Computed values

We ran DFT-r2SCAN on BaTi2O5 (Pnma) and found that its frequency of the strongest IR mode is 262 cm-1, its intensity of the strongest IR band is 2369 km/mol, its IR intensity summed over all modes is 10134 km/mol and its highest polar LO phonon frequency is 912 cm-1.

When K2ZnF4 (I4/mmm) is calculated with DFT-r2SCAN, the elastic stiffness constant C11 is 95.1 GPa, the elastic stiffness constant C12 is 27.2 GPa, the elastic stiffness constant C13 is 34.3 GPa, the elastic stiffness constant C33 is 95.0 GPa, the elastic stiffness constant C44 is 17.3 GPa and the elastic stiffness constant C66 is 25.3 GPa.

We ran DFT-PBEsol on AuFeLa3 (C2/m) and found that its magnetization M is 0.1 μB per atom.

We ran DFT-r2SCAN on Ca3HgO (Pm-3m) and found that its density of states within about 0.2 eV of the Fermi energy is 0.530 states/eV per atom.

When Pt5Ta (C2/m) (-3% equibiaxial strain in (001)) is calculated with EAM (force field) (remark: without LO-TO splitting), the highest Γ-point phonon frequency is 165 cm-1.

We ran DFT-HSE06 on Mn2NbNi3O24P6 (P1) and found that its computed band-gap energy is 0.7 eV.

When bixbyite La2O3 is calculated with DFT-r2SCAN, the highest phonon frequency ω_max is 538 cm-1, the highest zone-center longitudinal optical phonon frequency is 538 cm-1, the mean phonon frequency is 254 cm-1, the Debye temperature from the mean phonon frequency is 486 K, the widest gap in the phonon density of states is 87 cm-1 and the ZPE is 47.1 meV per atom. In the lab, La2O3 (P-3m1) shows a Debye temperature of 433 K.

We ran DFT-r2SCAN on Ba2LaO6Rh (Fm-3m) and found that its unscreened plasma frequency is 1.55 eV, its root-mean-square Fermi velocity is 1.92 ×10⁵ m/s, its ρλ is 42.5 ×10⁻¹⁶ Ω m² and its spin polarization of the current is -100 %.

When Bi3F13I2Sb2 (Cc) is calculated with G0W0 with spin-orbit coupling, the computed band-gap energy is 3.6 eV.

When BaO6SrWY (P-1) is calculated with r²SCAN+U, the electric field gradient Vzz at Ba is -3.25 ×10²¹ V/m², the asymmetry parameter η of the Ba EFG tensor is 0.78, the abs(CQ) for Ba is 18.5 MHz, the maximum barium nuclear quadrupole resonance (NQR) frequency is 10.2 MHz, the electric field gradient Vzz at Sr is -6.09 ×10²¹ V/m² and the asymmetry parameter η of the Sr EFG tensor is 0.44.

When As3Ca2GaPd4 (P-4m2) is calculated with DFT-r2SCAN, the electric field gradient Vzz at Ca is -0.84 ×10²¹ V/m², the asymmetry parameter η of the Ca EFG tensor is 0.80, the abs(CQ) for Ca is 0.829 MHz, the maximum calcium nuclear quadrupole resonance (NQR) frequency is 0.166 MHz, the electric field gradient Vzz at Ga is -6.25 ×10²¹ V/m² and the asymmetry parameter η of the Ga EFG tensor is 0.00.

When Cl4CsOV (C2) is calculated with r²SCAN+rVV10, the effective electron mass at 2° to the c direction is 2.4 mₑ and the b-axis electron effective mass is 13 mₑ.